At the HSEsol level, Ag₅Co (Cmmm, no. 65) (remark: not the ground state) shows a conventional cell volume (Z = 2) of 194.6 Å³.

At the HSE06 level, Y₅P₄ (I4/m, no. 87) shows a unit-cell volume (18 atoms) of 443.2 Å³ and a volume per atom of 24.62 Å³.

According to r2SCAN, ZnNiPr (P-62m, no. 189) has a cell volume V of 173.2 Å³ and a number of atoms in the cell of 9.

According to MACE-MPA-0 (machine-learned potential), SnSi₂Ge₂O₉ (C2, no. 5) has a unit cell volume (28 atoms) of 348.1 Å³ and a volume per atom of 12.43 Å³.

According to PBEsol, Co₂ZrP₂ (P-3m1, no. 164) has a volume of the unit cell of 68.35 Å³, a number of atoms in the cell of 5 and a volume per atom of 13.67 Å³.

According to PET-MAD-S 1.6 (machine-learned potential), ZnTiN2 (I-42d) has a volume of the unit cell of 191.0 Å³ and a number of formula units Z of 4.

According to PBEsol, InAl2Sb3 (Imm2) has a unit-cell volume of 371.5 Å³ and a number of atoms in the cell of 12.

According to r²SCAN+SOC, TiNb5In2 (I4/mmm) has a unit-cell volume of 297.9 Å³, a number of atoms in the cell of 16 and a volume per atom of 18.62 Å³.

According to PBE, CsNiCl3 (P63/mmc) has a conventional cell volume of 282.3 Å³ and a number of atoms in the cell of 10.

According to HSE06, ZnPdSc₂ (P4/mmm, no. 123) has a unit cell volume (Z = 1) of 73.65 Å³.

According to r²SCAN+D3(BJ), ordered GaTe₀.₇₅Se₀.₂₅ (P3m1, no. 156) has a cell volume (8 atoms) of 231.3 Å³.

According to r2SCAN, Ni₂YSiP (I4mm, no. 107) has a unit cell volume of 142.9 Å³ and a number of formula units Z of 2.

At the r²SCAN+SOC level, PtCuSrGe₂ (I-4m2, no. 119) shows a unit cell volume of 192.5 Å³ and a number of formula units Z of 2.

At the r2SCAN level, Cd₃Y (Fm-3m, no. 225) shows a unit cell volume of 362.5 Å³ and a number of atoms in the cell of 16.

At the r²SCAN0 level, BaPd7ClF15 (R3) shows a unit cell volume (hexagonal axes, Z = 3) of 1000 Å³.

According to r2SCAN, Ir₃NbMg₂Sb₃ (Imm2, no. 44) has a volume of the unit cell (Z = 2) of 362.7 Å³.

According to PBEsol, orthorhombic NbCaO₃ has a unit cell volume of 241.2 Å³, a number of formula units Z of 4 and a volume per atom of 12.06 Å³.

According to PBEsol, hexagonal germanium dioxide has a unit-cell volume (Z = 3) of 121.9 Å³.

According to r2SCAN, ScBeLa₃S₇ (P6₃, no. 173) has a volume of the unit cell (Z = 2) of 555.1 Å³.

According to LDA, CsAgC2 (P42/mmc) has a unit cell volume (8 atoms) of 217.5 Å³.

At the PBEsol level, Al2Te3 (I41md) shows a unit-cell volume of 692.0 Å³, a number of formula units Z of 4 and a volume per atom of 34.60 Å³.

According to HSE06, MoCr₄Hf₂Ta (Pmmm, no. 47) has a unit cell volume (8 atoms) of 121.1 Å³.

At the r²SCAN+rVV10 level, Cs3Ac3PaS8 (R-3m) shows a cell volume (hexagonal axes) of 1612 Å³ and a number of formula units Z of 3.

According to HSE06, InBaLiCl₆ (P312, no. 149) has a volume of the unit cell of 255.2 Å³, a number of formula units Z of 1 and a volume per atom of 28.36 Å³.

At the HSE06 level, ordered Cd₀.₈Hg₀.₂S₀.₆Te₀.₄ (R3m, no. 160) shows a cell volume (hexagonal axes) of 877.8 Å³ and a number of atoms in the cell of 30.

According to PBE, magnesium metavanadate (Amm2, no. 38) has a unit-cell volume of 277.2 Å³, a number of formula units Z of 2 and a volume per atom of 15.40 Å³.

At the PBEsol level, TiO2 (Fd-3m) shows a cell volume V of 580.9 Å³, a number of formula units Z of 8 and a volume per atom of 24.20 Å³.

According to r2SCAN, CdAgCuSiSe₂Te₂ (C2, no. 5) has a cell volume V (Z = 2) of 428.1 Å³.

At the PBEsol level, ordered InP₀.₂₅As₀.₇₅ (Amm2, no. 38) shows a unit cell volume of 440.4 Å³ and a number of atoms in the cell of 16.

According to r2SCAN, Al₄BeS₇ (Cc, no. 9) has a cell volume (Z = 4) of 980.2 Å³ and a volume per atom of 20.42 Å³.

According to MACE-MPA-0 (machine-learned potential), ordered Ba₀.₅Sr₀.₅TiO₃ (Imm2, no. 44) has a cell volume V of 258.3 Å³ and a number of atoms in the cell of 20.

According to PET-OMat-S (machine-learned potential), MgCo4Te2Se3 (P1) has a unit cell volume (Z = 1) of 195.8 Å³.